compound	space group	theory	remark	result
ordered FeGe0.5Si0.5	P4/mmm	PBEsol	-	cell volume 43.68 Å³; number of atoms in the cell 4; volume per atom 10.92 Å³
N3 Sc1 Ti5	C2/m	r2SCAN	-	unit cell volume 471.2 Å³; number of atoms in the cell 36
Be1 Hg1 Mg2 Te6 Zn2	C2	r2SCAN	-	cell volume (Z = 2) 723.7 Å³
As1 Cu3 S3 Se1	Cm	r2SCAN	-	cell volume (16 atoms) 302.4 Å³
Br6 Li1 Rb2 Ru1	C2/m	r2SCAN+rVV10	-	unit cell volume (20 atoms) 577.0 Å³
Br1 Cl5 Rb2 Te1	Cm	r2SCAN	-	unit cell volume 567.7 Å³; number of atoms in the cell 18
Al2 As1 Ga1 P2	Imm2	r2SCAN	-	unit-cell volume (12 atoms) 255.9 Å³; volume per atom 21.33 Å³
zinc-blende GaN	-	WC	-	unit-cell volume (Z = 4) 91.46 Å³
Cs2 Ni1 P1	P21/m	PBEsol	-	conventional cell volume (8 atoms) 321.6 Å³
Na2Mn6AgO12	P-3	PBE+U	-	volume of the conventional unit cell 225.1 Å³; number of formula units Z 1
Eu1 Fe4 Sn2	Pnnm	PBE+U	-	unit cell volume 259.4 Å³; number of atoms in the cell 14
Al4 Co6 Cu1 Ni1	I4/mmm	r2SCAN	doubtful: the cells may be in different spin or electronic states, so their differences needn't come from the stated change	cell volume V 271.8 Å³; number of formula units Z 2